As1 P1 Si1 Zn1 (No. 24) by DD-RSH-CAM with spin-orbit coupling → calculated E_g^dir − E_g (DD-RSH-CAM) 0.03 eV
MoTeSe (P-3m1) by DD-RSH-CAM with spin-orbit coupling → calculated E_g^dir − E_g (DD-RSH-CAM) 0.57 eV
gamma-CuI (F-43m) by DD-RSH-CAM with spin-orbit coupling → calculated E_g^dir − E_g (DD-RSH-CAM) 0.00 eV
calcium aluminum nitride (Ca₃AlN₃) (No. 14) by DD-RSH-CAM → calculated E_g^dir − E_g (DD-RSH-CAM) 0.13 eV
PbB2Se4 (P21/c) by DD-RSH-CAM with spin-orbit coupling → calculated E_g^dir − E_g (DD-RSH-CAM) 0.34 eV
Ag2ZnIn2S5 (Cm) by DD-RSH-CAM with spin-orbit coupling → calculated E_g^dir − E_g (DD-RSH-CAM) 0.00 eV